Calculated properties

crystal	symmetry	functional	result
rhombohedral CdAlSbSe	R3m, rhombohedral	optB86b-vdW	unit-cell volume (hexagonal axes, 12 atoms) 351.2 Å³
orthorhombic K₂Sr₃La₂O₇	Immm, orthorhombic	optB88-vdW	unit-cell volume (Z = 2) 519.6 Å³
orthorhombic NdOCl	Cmme, orthorhombic	MACE-MPA-0 (machine-learned potential)	unit-cell volume 225.3 Å³; number of formula units Z 4
monoclinic Zn₄(NH₂)(OH)₂F₅	Pm, monoclinic	HSE06 hybrid DFT	unit-cell volume 179.8 Å³; number of formula units Z 1; volume per atom 11.24 Å³
monoclinic NaBaLaWO₆	Pc, monoclinic	HSE06 hybrid DFT	unit-cell volume (Z = 2) 283.8 Å³; volume per atom 14.19 Å³
BaGaGe	P-6m2	PET-OMat-S (machine-learned potential)	unit-cell volume (3 atoms) 86.03 Å³
hexagonal YPd₂Al₃	P6/mmm, hexagonal	rev-vdW-DF2	unit-cell volume (6 atoms) 105.3 Å³
monoclinic CsFeVO₄	C2, monoclinic	r²SCAN+U	unit-cell volume (14 atoms) 280.7 Å³
tetragonal BaIr₄Si₄	I4/m, tetragonal	r2SCAN meta-GGA	unit-cell volume (18 atoms) 317.1 Å³; volume per atom 17.62 Å³
HfTaC2	P4/mmm	DFT (PBE)	unit-cell volume (4 atoms) 47.24 Å³
CsZnP	P-6m2	PET-OMAD-S (machine-learned potential)	unit-cell volume (Z = 1) 81.83 Å³
orthorhombic Cu₂O	Cmcm, orthorhombic	r²SCAN+D4	unit-cell volume (Z = 4) 153.9 Å³; volume per atom 12.82 Å³